When SrGa2GeSiO8 (P21/c) is calculated with r2SCAN meta-GGA, the unit-cell volume (Z = 4) is 745.2 Å³ and the volume per atom is 14.33 Å³.

When B4SbP3 (P-43m) is calculated with r2SCAN meta-GGA, the volume of the conventional unit cell (8 atoms) is 104.9 Å³.

We ran DFT-LDA on Hg2SSe (R-3m) and found that its cell volume (hexagonal axes, 12 atoms) is 253.1 Å³.

When GaAlAu6Sr4 (#42) is calculated with HSE06 hybrid DFT, the unit cell volume (48 atoms) is 1236 Å³.

We ran r2SCAN meta-GGA on CaCu2Si (P21/c) and found that its unit cell volume (Z = 4) is 264.8 Å³.

When LaTaO4 (Cmmm) is calculated with r2SCAN meta-GGA, the unit-cell volume is 177.5 Å³ and the number of formula units Z is 2.

When La2C2I (C2/m) is calculated with r2SCAN+rVV10, the unit cell volume (10 atoms) is 238.9 Å³.

We ran HSE06 hybrid DFT on MgBa2Ge2O7 (#113) and found that its conventional cell volume (Z = 2) is 392.2 Å³ and its volume per atom is 16.34 Å³.

We ran r2SCAN meta-GGA on Al9Pd8Fe4Mn3 (#123) and found that its unit cell volume is 327.1 Å³ and its number of atoms in the cell is 24.

We ran PET-OMat-S (machine-learned potential) on Zr4NiN5 (#87) and found that its unit cell volume is 236.2 Å³ and its number of atoms in the cell is 20.

We ran PET-MAD-S 1.6+D3(BJ) (machine-learned potential) on VNICl3 (#2) and found that its unit-cell volume (Z = 2) is 306.4 Å³.

When BBO (#14) is calculated with r2SCAN meta-GGA, the volume of the conventional unit cell (Z = 2) is 197.7 Å³.